Calculations on Si on P's site in CdP4 in P21/c (site 4e at 0.4 0.6 0.1) with r2SCAN with HSE06 band edges yield a transition level ε(1-/0) measured from the VBM of 0.01 eV and a transition level ε(1-/0) measured down from the CBM of 1.02 eV.
Calculations on YbKBr$_3$ in Cm, No. 8 with r2SCAN+rVV10 yield a convex hull distance ΔE$_{hull}$ of 83 meV per atom, a cohesion energy of 3.57 eV/atom, a crystal density of 4.18 g/cm³ and a ΔE$_f$ with SOC of -2.021 eV/atom.
With r2SCAN meta-GGA, we obtain for AlRu$_4$Ti$_5$ in P4/mmm, No. 123 an elastic stiffness constant C$_{11}$ of 376 GPa, an elastic stiffness constant C$_{12}$ of 110 GPa, an elastic stiffness constant C$_{13}$ of 138 GPa, an elastic stiffness constant C$_{33}$ of 270 GPa, an elastic stiffness constant C$_{44}$ of 98.7 GPa and an elastic stiffness constant C$_{66}$ of 99.6 GPa.
Calculations on Al$_2$Pd$_5$U in I4/mmm, No. 139 with r2SCAN meta-GGA yield an imaginary part of the interband dielectric function at 0.5 eV of 49, an imaginary part of the interband dielectric function at 0.75 eV of 29, an imaginary part of the interband dielectric function at 1 eV of 24, an imaginary part of the interband dielectric function at 1.25 eV of 21, an imaginary part of the interband dielectric function at 1.5 eV of 24 and an imaginary part of the interband dielectric function at 2 eV of 15.
Calculations on sinhalite (AlMgBO$_4$) (600 K) with r2SCAN meta-GGA yield a κ$_L$ along a of 5.5 W/m-K, a b-axis lattice thermal conductivity of 10 W/m-K and a lattice thermal conductivity along the c axis of 11 W/m-K.
Calculations on NpLaN$_2$Te in Cmcm, No. 63 with r2SCAN meta-GGA yield an n-type DOS effective mass of 6.3 m₀, a 300 K effective density of conduction-band states N$_C$ of 4e+20 cm^-3, a spacing of the two lowest conduction bands in the spin channel of the CBM of 0.00 eV, an energy of the opposite-spin conduction band minimum above the CBM of 0.88 eV, a hole effective mass of 1.9 m₀ and a m$_{dh}$* of 3.0 m₀.
Calculations on Cu$_6$RhNi in Amm2, No. 38 with r2SCAN meta-GGA yield a V$_{zz}$(Ni) of -2.50 ×10²¹ V/m², an EFG asymmetry (Ni) of 0.04, an abs(C$_Q$) for Ni of 9.80 MHz, a highest Ni NQR frequency of 4.90 MHz, a V$_{zz}$(Rh) of 3.39 ×10²¹ V/m² and an EFG asymmetry (Rh) of 0.83.
Calculations on Mo$_2$Ta in Fd$\bar{3}$m, No. 227 with DFT (PBEsol) (remark: doubtful) yield a dimensionless electron–phonon coupling λ$_{el}$-ph of 1.326 and an electron mean free path at 300 K of 1.348 nm.
With r2SCAN meta-GGA, we obtain for Ag$_2$ZrY$_3$ in P4/mmm, No. 123 a formation energy from the elements of -0.16 eV/atom.
With r2SCAN meta-GGA, we obtain for VZrTbO$_6$ in P$\bar{1}$, No. 2 a formation energy from the elements of -3.42 eV/atom.
Calculations on the copper–nitrogen complex (Cu$_{\mathrm{i}}$–N$_{\mathrm{O}}$) in α-Al$_2$O$_3$ in R$\bar{3}$c, No. 167 with HSE06 hybrid DFT (remark: the host may rearrange around N_O–Cu_i(-2)) yield a transition level ε(2-/0) measured from the VBM of 7.63 eV and a transition level ε(2-/0) measured down from the CBM of 0.48 eV.
With r2SCAN meta-GGA, we obtain for Ti$_{10}$C$_9$ in C2/c, No. 15 a ρλ along the worst axis of 38.5 ×10⁻¹⁶ Ω m².